Simulation summary

With HSE06, we obtain for La2Cs2SSe3 (P3m1, #156) a cell volume V of 282.1 Å³ and a number of atoms in the cell of 8. Calculations on Hg2Pb3Te5 (R-3m, #166) with r2SCAN yield a unit cell volume (hexagonal axes) of 965.3 Å³ and a number of atoms in the cell of 30.